Crystal; Symmetry; Functional; Result
LiLa2WO6; P2_1/c; r²SCAN+U; "effective electron mass in the b direction 2.6 m_0; effective mass mn* for electrons 27° away from [101] 5.0 m_0; effective mass mn* for electrons 8° away from [10−1] 27 m_0"
Na2USb2S6; C2/m; r²SCAN+rVV10; "electron effective mass at 8° from the normal to the bc plane 13 m_0; effective electron mass in the b direction 26 m_0"
CuAlO(AsO4); P2_1/c; r2SCAN; "effective electron mass in the b direction 22 m_0; me* (⊥ ab) 26 m_0; electron effective mass along [100] 37 m_0"
MgV3O(PO4)3; P2_1; r²SCAN+U; effective electron mass in the b direction 3.0 m_0
Rb2CuICl3; Aea2; r²SCAN+rVV10; "effective electron mass in the b direction 3.2 m_0; electron effective mass along [100] 3.2 m_0"
Ca2AsI; R-3m; r²SCAN+rVV10; "electron effective mass in the ab plane 0.43 m_0; electron mass parallel to the c-axis 0.48 m_0"
(P3N5H5Cl4)(P2O2NCl4); P-1; r²SCAN+rVV10; "effective mass mn* for electrons 7° away from [110] 2.4 m_0; effective mass mn* for electrons 10° away from [1−10] 11 m_0"
C18H15NO3; P-1; r²SCAN+rVV10; "effective mass mn* for electrons 13° away from [1−11] 1.4 m_0; effective mass mn* for electrons 9° away from [1−1−1] 4.7 m_0; effective mass mn* for electrons 25° away from [11−1] 11 m_0"
TlBiMnF6; P-31c; r²SCAN+U; "electron effective mass in the ab plane 2.8 m_0; electron mass parallel to the c-axis 2.4 m_0"
C8H8EuNO9; P-1; r²SCAN+rVV10; effective mass of electrons (18° from the normal to the a–c plane) 34 m_0
ordered Ba0.2Ca0.8Te; C2/m; r²SCAN+rVV10; "effective mass mn* for electrons 21° away from [101] 0.47 m_0; effective electron mass m*e (⊥ to that direction) 0.34 m_0"
Pb3O2(TeO3); Cmc21; r²SCAN+rVV10; "electron mass parallel to the c-axis 0.89 m_0; effective electron mass in the b direction 1.1 m_0; electron effective mass along [100] 2.1 m_0"
InI2Br; P-1; r²SCAN+rVV10; "effective mass mn* for electrons 14° away from [110] 0.60 m_0; effective mass mn* for electrons 17° away from [10−1] 1.1 m_0; effective mass mn* for electrons 23° away from [01−1] 2.3 m_0"
Na3LaEr2S6; C2/m; r2SCAN; "effective electron mass in the b direction 0.56 m_0; me* at 7° from a 0.58 m_0; effective electron mass at 7° to the ab-plane normal 0.72 m_0"
Gd2H2BrCl3; P3m1; r²SCAN+rVV10; electron effective mass in the ab plane 44 m_0
PmOI; P4/nmm; r²SCAN+rVV10; "electron effective mass in the ab plane 1.4 m_0; electron mass parallel to the c-axis 1.1 m_0"
anatase HfO2; I41/amd; r2SCAN; "electron effective mass in the ab plane 0.48 m_0; electron mass parallel to the c-axis 2.0 m_0"
praseodymium oxyselenide (Pr2O2Se); P-3m1; r2SCAN; "electron effective mass in the ab plane 0.57 m_0; electron mass parallel to the c-axis 0.83 m_0"
KTlCO3; C2/c; r2SCAN; "electron effective mass me* at 14° from c 0.41 m_0; electron effective mass at 14° from the normal to the bc plane 1.0 m_0; effective electron mass in the b direction 2.8 m_0"
LiTiBr4; P2/m; r²SCAN+U+rVV10; "me* at 3° from a 5.3 m_0; effective electron mass at 3° to the ab-plane normal 23 m_0; effective electron mass in the b direction 32 m_0"
C14H8Cu2N6O; C2/c; r²SCAN+rVV10; "effective mass mn* for electrons 10° away from [101] 1.3 m_0; effective mass mn* for electrons 12° away from [10−1] 4.5 m_0; effective electron mass in the b direction 9.1 m_0"
germanium(II) sulfide (GeS); R3m; r²SCAN+rVV10; "electron effective mass in the ab plane 0.35 m_0; electron mass parallel to the c-axis 0.23 m_0"
TlAgTeCl6; P312; r²SCAN+rVV10; "electron effective mass in the ab plane 1.4 m_0; electron mass parallel to the c-axis 0.89 m_0"